Calculated properties

compound, space group, method, SOC-induced split-off energy of the valence band [eV], spin-splitting energy ΔE (VB) [meV], spin splitting of the conduction band [meV]
In₃AsP₂, Cc, r²SCAN + SOC, 0.18, 0.00, 0.00